First-principles data

At the r2SCAN level, MgTi₂CN₂ [P6₃/mmc, No. 194] shows a net moment of 0.00 μB/atom. At the r2SCAN+rVV10 level, Rb₃IrBr₆ [P2₁/c, No. 14] shows a density of 4.51 g/cm³ and a cohesive energy of 3.22 eV/atom. At the r2SCAN level, Pb₂Hg₄CdF₁₀ [P4/nmm, No. 129] shows a volume of 17.3 Å³/atom. At the PBEsol level, ordered Ge₀.₈₇₅Si₀.₁₂₅ [Pmm2, No. 25] (-1.5% biaxial strain in the (100) plane) shows a lowest optical phonon at the zone centre (negative if imaginary) of 66.81 cm⁻¹.